Calculated properties

Compound  Symmetry  System  Functional  Electronic specific heat coefficient [mJ/(mol K²)]
Zr6CrSb2  P-62m  -1.5% uniaxial strain along [1-100]  PBEsol+DMFT  17.415